| crystal | symmetry | system | functional | isomer shift against InSb (Sb) [mm/s] | quadrupole coupling (Sb) [mm/s] | field gradient Vzz (Sb) [×10²¹ V/m²] | field gradient's asymmetry (Sb) |
|---|---|---|---|---|---|---|---|
| KCu4Sb2 | R-3m | 121Sb Mössbauer spectrum | DFT-r2SCAN | 0.67 | 2.72 | -6.19 | 0.00 |
| yttrium gold antimonide YAu<sub>2</sub>Sb | I4/mmm | Sb-121 Mossbauer data | DFT-r2SCAN | -1.70 | -17.13 | 39.1 | 0.00 |
| Eu<sub>2</sub>RhSbO<sub>7</sub> | Imma | Sb-121 Mossbauer data | DFT-r2SCAN | 7.44 | -4.42 | 10.1 | 0.36 |
| Cr<sub>4</sub>SbSe<sub>8</sub> | R-3m | Sb-121 Mossbauer data | DFT-r2SCAN | -6.86 | 2.92 | -6.65 | 0.00 |
| Sc<sub>4</sub>GeSbTe<sub>2</sub> | P2/m | Sb-121 Mossbauer data | DFT-r2SCAN | 1.48 | 0.33 | -0.74 | 0.53 |
| cesium thallium antimonide CsTlSb | P-1 | Sb-121 Mossbauer data | r2SCAN+rVV10 | -0.74 | -12.74 | 29.0 | 0.64 |
| AgSbAsO<sub>6</sub> | C2/c | Sb-121 Mossbauer data | DFT-r2SCAN | 7.71 | -4.05 | 9.25 | 0.90 |
| niobium tungsten antimonide Nb<sub>14</sub>WSb | Cmmm | Sb-121 Mossbauer data | DFT-r2SCAN | 2.79 | -3.20 | 7.29 | 0.89 |
| CuSb(PO4)2 | P21/m | 121Sb Mössbauer spectrum | DFT-r2SCAN | -2.77 | -2.15 | 4.89 | 0.19 |
| NiAuSb2 | P-3m1 | 121Sb Mössbauer spectrum | DFT-r2SCAN | -1.34 | -1.60 | 3.64 | 0.00 |
| ZrPdSb | Pnma | 121Sb Mössbauer spectrum | DFT-r2SCAN | 2.68 | -5.01 | 11.4 | 0.57 |
| yttrium bismuth antimonide Y<sub>3</sub>Bi<sub>2</sub>Sb | P-3m1 | Sb-121 Mossbauer data | r2SCAN+rVV10 | 1.51 | 0.23 | -0.53 | 0.00 |
| Rb<sub>3</sub>PaSb<sub>3</sub>Se<sub>8</sub> | R-3m | Sb-121 Mossbauer data | r2SCAN+rVV10 | -8.33 | -1.40 | 3.19 | 0.09 |
| Rb<sub>2</sub>LiSbS<sub>4</sub> | Fddd | Sb-121 Mossbauer data | r2SCAN+rVV10 | 3.19 | -0.90 | 2.05 | 0.95 |
| perovskite NaSbO<sub>3</sub> | - | Sb-121 Mossbauer data | DFT-r2SCAN | 8.64 | 0.57 | -1.29 | 0.90 |
| francium mercury antimonide Fr<sub>4</sub>HgSb<sub>2</sub> | R-3m | Sb-121 Mossbauer data | r2SCAN+rVV10 | 0.22 | -9.91 | 22.6 | 0.00 |